First-principles data

GaMgTm in P-62m, No. 189 was studied in r2SCAN meta-GGA (remark: 4f moments left out), where its magnetic moment equals 0.00 μB per formula unit.

Ca5Mo6O30Zn7 in P-1, No. 2 was studied in r2SCAN meta-GGA, where its magnetic moment equals 0.00 μB per formula unit.

Within r2SCAN+rVV10, AlO5W in P-421m, No. 113 is found to have a magnetic moment of 0.00 μB per formula unit.

Bi2GeTe4 in P-3m1, No. 164 was studied in r2SCAN+rVV10, where its magnetic moment equals 0.00 μB per formula unit.

Within r2SCAN meta-GGA, Cr3O24S6Zn in R3, No. 146 is found to have a magnetic moment of 8.00 μB per formula unit.

CuMnSb in I-4m2, No. 119 was studied in SCAN, where its magnetic moment equals 0.00 μB per formula unit.

SnF4 in I4/mmm was studied in optB86b-vdW, where its magnetic moment equals 0.00 μB per formula unit.

orthorhombic O3TiY was studied in PBE+D3, where its magnetic moment equals 1.0 μB per formula unit.